MACE-MPA-0 (machine-learned potential) predicts that Cd4SSe3 (space group R3m) has a frequency of the lowest Γ-point optical mode (negative values denote imaginary frequencies) of 26.65 cm-1.